First-principles data

Crystal	Symmetry	Case	Functional	Formation energy with Fermi level at valence band top (charge +2) [eV]	Formation energy with Fermi level at valence band top (charge +1) [eV]	Formation energy with Fermi level at valence band top (charge 0) [eV]	Formation energy with Fermi level at valence band top (charge -1) [eV]
rocksalt NSc	Fm-3m, #225	Fe_{Sc} center, in the growth environment that most promotes this defect	r2SCAN with HSE06 band edges	1.39	1.45	1.57	2.62